DFT results

formula, space group, case, method, volume [Å³ per atom]
Ca2AgGe3, Fddd, -, DFT (r2SCAN), 22.7
MgTi2Pd9, P4/mmm, -, DFT (r2SCAN), 14.9
Cu2Mn3Te4, I-42m, -, r²SCANh, 26.6
La9Co2Bi9, I4/mmm, -, DFT (PBEsol), 32.2
brownmillerite Ca2MnGaO5, Ima2, -, r²SCAN+U, 12.3
Mg2ZnTe3, Cmc21, -, DFT (r2SCAN), 32.0
Cd5S2Se3, I4/mmm, -2.4% uniaxial strain along [001], DFT (PBEsol), 21.1
NaAgPdSe2, Cmc21, -, DFT (r2SCAN), 20.9